DFT results

According to DFT-r2SCAN, Ti$_2$NiB$_2$ (Cmmm) has an electric field gradient V$_{zz}$ at Ti of -1.45 ×10²¹ V/m², a Ti quadrupolar asymmetry parameter η$_Q$ of 0.12, a Ti quadrupolar coupling magnitude of 8.65 MHz, a highest pure quadrupole resonance frequency of titanium of 1.85 MHz, an electric field gradient V$_{zz}$ at Ni of 3.19 ×10²¹ V/m² and a Ni quadrupolar asymmetry parameter η$_Q$ of 0.04.